Q: What does HSE06 give for Nb3Al (P4/mmm)?
A: The conventional cell volume is 69.19 Å³ and the number of formula units Z is 1.